Calculated properties

Q: What does PET-OMat-S (machine-learned potential) give for Zn$_{2}$CaSb$_{2}$ in P$\bar{3}$m1?
A: The unit cell volume (5 atoms) is 130.9 Å³ and the volume per atom is 26.18 Å³.

Task: estimate the PET-OMat-S (machine-learned potential) result for ScGaY$_{4}$N$_{6}$ in C2/m.
Answer: unit cell volume (24 atoms) 325.3 Å³

Q: What does PET-OMAD-S (machine-learned potential) give for BAlP$_{2}$ in P$\bar{4}$m2?
A: The unit-cell volume is 124.9 Å³ and the number of atoms in the cell is 8.

Task: estimate the r2SCAN result for CaLa7Y4 in P-1.
Answer: volume of the conventional unit cell 447.0 Å³, number of formula units Z 1 and volume per atom 37.25 Å³

Q: What does r2SCAN+rVV10 give for SnSr$_{3}$Se$_{4}$ in I$\bar{4}$3m?
A: The cell volume V (Z = 8) is 1903 Å³.

Task: estimate the PW91 result for RuCoCu4Al6 in P2/m.
Answer: cell volume 168.7 Å³, number of atoms in the cell 12 and volume per atom 14.06 Å³

Q: What does PET-OMAD-S (machine-learned potential) give for TiZr$_{2}$N$_{2}$ in C2/m?
A: The unit-cell volume is 263.9 Å³ and the number of atoms in the cell is 20.

Task: estimate the rev-vdW-DF2 result for Rb3I2 in R32.
Answer: cell volume V (hexagonal axes) 1795 Å³ and number of formula units Z 6